Calculated properties

Formula, Space group, Theory, Remark, Result
CdS, "P42/mnm, no. 136", TM, -, cell volume 211.3 Å³; number of atoms in the cell 8
Na2MgCl2Br2, Cmmm, DFT (PBEsol), -, cell volume (Z = 2) 358.4 Å³
Au6Sb3Te2Se, Cm, PET-OMAD-S (machine-learned potential), -, cell volume (Z = 2) 544.5 Å³
SnFe3Ge2, "P6/mmm, no. 191", r2SCAN meta-GGA, -, cell volume (Z = 1) 94.08 Å³
PtCs2I6, "Fm-3m, no. 225", DFT (PBEsol), -, cell volume 1437 Å³; number of atoms in the cell 36
AlGaSc2N4, "R3m, no. 160", DFT (PBEsol), -, cell volume (hexagonal axes) 240.4 Å³; number of atoms in the cell 24
Na3Ni7Al6O24, Amm2, HSE06 hybrid DFT, -, cell volume (Z = 2) 875.2 Å³; volume per atom 10.94 Å³
SnPb4Se5, "I4/mmm, no. 139", DFT (PBE), -, cell volume 592.7 Å³; number of atoms in the cell 20; volume per atom 29.64 Å³
Mg2Ge2SbAs2P, "C2, no. 5", DFT (PBEsol), -, cell volume 405.7 Å³; number of formula units Z 2; volume per atom 25.36 Å³
WTaB2, "Pmmn, no. 59", DFT (PBE), -, cell volume 87.28 Å³; number of formula units Z 2; volume per atom 10.91 Å³
YKFr2Br6, "Fm-3m, no. 225", DFT (PBEsol), -, cell volume (40 atoms) 1588 Å³
pyrite-type MgO2, -, LAK, -, cell volume (12 atoms) 113.4 Å³; volume per atom 9.446 Å³
Mg4N2BrI, "R-3m, no. 166", B3LYP+SOC, -, cell volume (hexagonal axes) 403.5 Å³; number of formula units Z 3
Al3PdRh2Hf3, "P-62m, no. 189", DFT (PBEsol), -, cell volume 150.6 Å³; number of atoms in the cell 9; volume per atom 16.73 Å³
SnNiTi5Ge, "Amm2, no. 38", DFT (PBE), -, cell volume 264.4 Å³; number of atoms in the cell 16
CsO2F2, "C2/m, no. 12", HSE06 hybrid DFT, doubtful: it relaxed to a cell whose proportions differ from the given one's by over 8%, cell volume (Z = 2) 246.5 Å³
hexagonal InGdO3, -, HSE06 hybrid DFT, -, cell volume 431.4 Å³; number of atoms in the cell 30; volume per atom 14.38 Å³
Hf2Si, "I4/mcm, no. 140", DFT-LDA, -, cell volume (Z = 4) 213.0 Å³
LaNbO4, I41/a, r2SCAN meta-GGA, -, cell volume (Z = 4) 339.8 Å³
C40 TaGe2, -, r2SCAN meta-GGA, -, cell volume (Z = 3) 144.3 Å³
CuPO3F, P-1, r2SCAN meta-GGA, -, cell volume (36 atoms) 476.6 Å³
Sc3BSe6, "C2/m, no. 12", r²SCAN+rVV10, -, cell volume (40 atoms) 937.6 Å³
In4ZnSb4S, "R3m, no. 160", PET-OMat-S (machine-learned potential), -, cell volume (hexagonal axes) 1010 Å³; number of formula units Z 3
NiCoSi4, "C2/m, no. 12", GFN1-xTB (tight binding), -, cell volume 340.1 Å³; number of atoms in the cell 24; volume per atom 14.17 Å³
Cd3N2, "P63/mmc, no. 194", MACE-MPA-0 (machine-learned potential), -, cell volume 168.0 Å³; number of atoms in the cell 10
Bi2CdK4, "R-3m, no. 166", r²SCAN+rVV10, -, "cell volume (hexagonal axes, Z = 3) 962.4 Å³; volume per atom 45.83 Å³"
TaW3Mo4, Immm, PET-OMat-S (machine-learned potential), -, cell volume (16 atoms) 259.3 Å³; volume per atom 16.21 Å³
orthorhombic SiS2, "Ibam, no. 72", PBE+D3(BJ), -, cell volume 284.0 Å³; number of atoms in the cell 12; volume per atom 23.67 Å³
Zn2Cd2MgTe5, "R3m, no. 160", DFT (PBEsol), -, cell volume (hexagonal axes) 943.6 Å³; number of atoms in the cell 30
inverse spinel NiFe2O4, Imma, r²SCAN+U, -, cell volume 291.8 Å³; number of atoms in the cell 28
ordered Pd2Ge0.25Si0.75, "Pm, no. 6", PET-OMat-S (machine-learned potential), -, cell volume (12 atoms) 176.9 Å³
AgPd3Zr2, "P4mm, no. 99", HSE06 hybrid DFT, -, cell volume (6 atoms) 105.2 Å³